First-principles data

Formula  Symmetry  Functional  Result
tetragonal SrCd$_2$Ga$_2$  I4/mmm  DFT-LDA  cell volume (10 atoms) 217.9 Å³; volume per atom 21.79 Å³
monoclinic Ca$_3$MoO$_6$  C2/m  r2SCAN meta-GGA  unit cell volume (Z = 2) 262.3 Å³
tetragonal Ta$_6$SiC$_2$  I4/mcm  r2SCAN meta-GGA  cell volume 531.4 Å³; number of formula units Z 4
KAlTe2  Pna21  HSEsol  cell volume (16 atoms) 568.5 Å³; volume per atom 35.53 Å³